DFT results

r²SCAN predicts that AlGa2V8 (C2/m, No. 12) has a shear modulus of 80.9 GPa, a Young's modulus of 205 GPa, a Poisson ratio of 0.26, a density of 6.23 g/cm³, a hydrostatic bulk modulus of 144 GPa and a universal anisotropy index of 0.77.
r²SCAN predicts that CuDy3GeSe7 (P6_3, No. 173) (remark: 4f levels left out) has a calculated band gap of 1.46 eV.
r²SCAN gives Zr3AuC (Cmcm) a states at Fermi level with spin-orbit coupling of 0.54 per eV per atom.
r²SCAN gives ScSbO4 (Cmmm, No. 65) (+0.8% uniaxial strain along [010]) a lowest optical phonon at the zone centre (negative if imaginary) of 125.5 cm⁻¹, a mean lattice thermal conductivity at 300 K of 34.60 W/(m K) and a mean lattice thermal conductivity at 300 K with a single isotope of each element of 34.79 W/(m K).